When ScMgTi2N in P4/mmm is calculated with DFT-r2SCAN, the unscreened plasma energy of free electrons is 2.47 eV, the lowest plasmon is 8.97 eV, the sunlight absorbed by an opaque piece is 48 %, the daylight through a 10 nm film is 28 % and the mean interband ε2 from 800 to 2500 nm is 27.